DFT results

formula & space group & functional & remark & result \\
\hline
cubic LiPd₂Sn & Fm-3m & GGA-PBEsol & - & volume of the conventional unit cell 244.5 Å³; number of atoms in the cell 16 \\
Ba2Sr4ZrO8 & I4/mmm & GGA-PBEsol & - & volume of the conventional unit cell (Z = 2) 546.9 Å³ \\
cubic InMgSc & F-43m & r²SCAN & - & unit cell volume (Z = 4) 312.1 Å³; volume per atom 26.01 Å³ \\
orthorhombic Al₃As₂B₄P₅ & Imm2 & r²SCAN & - & conventional cell volume 440.5 Å³; number of formula units Z 2 \\
triclinic CaCuGe₃Pd₂Sr & P1 & HSE & - & conventional cell volume (16 atoms) 328.1 Å³ \\
tetragonal Al₆CrZr & P4/mmm & r²SCAN & doubtful & unit cell volume (8 atoms) 128.6 Å³ \\
monoclinic Cu₂SiTe₃ & Cc & r2SCAN+rVV10 & - & conventional cell volume (24 atoms) 615.8 Å³ \\
rhombohedral Co₄Ni₂Rh & R3m & SevenNet-l3i5 (machine-learned potential) & - & volume of the unit cell (hexagonal axes, 21 atoms) 241.5 Å³ \\
hexagonal FeHf₆In₂ & P-62m & r²SCAN & - & unit-cell volume (9 atoms) 187.7 Å³ \\
monoclinic LaLuS₄Tl₂ & C2/m & MACE-MPA-0 (machine-learned potential) & - & unit cell volume (Z = 2) 445.4 Å³ \\
hexagonal MgS₂Sn & P-6m2 & rev-vdW-DF2 & - & cell volume (Z = 2) 238.8 Å³ \\
orthorhombic LaWN₃ (lanthanum tungsten nitride) & C222₁ & r²SCAN & - & cell volume V (20 atoms) 426.6 Å³ \\
Cs2GaAlTe4 & C2 & HSEsol & - & unit-cell volume 639.4 Å³; number of atoms in the cell 16; volume per atom 39.96 Å³ \\
Ti2Se & P4/nmm & r²SCAN & - & unit cell volume 112.3 Å³; number of formula units Z 2 \\
Ni3PdPt4Pb4 & Cm & r²SCAN & - & conventional cell volume (24 atoms) 426.3 Å³ \\
triclinic C₃H₄Se₂ & P-1 & r2SCAN+rVV10 & - & conventional cell volume 250.7 Å³; number of formula units Z 2 \\